Calculated properties

Task: estimate the r²SCAN result for Sr2K2NiO2Se2 (I4/mmm).
Answer: unit cell volume (Z = 2) 380.1 Å³

Q: What does GFN1-xTB (tight binding) give for ordered CGe0.5Si2.5 (No. 8)?
A: The cell volume V (16 atoms) is 258.2 Å³.

Task: estimate the optB88-vdW result for bcc Nb.
Answer: unit-cell volume 36.07 Å³, number of atoms in the cell 2 and volume per atom 18.03 Å³

Q: What does SevenNet-l3i5+D3(BJ) (machine-learned potential) give for SrPtAs2O8 (No. 12)?
A: The unit cell volume (Z = 2) is 332.7 Å³.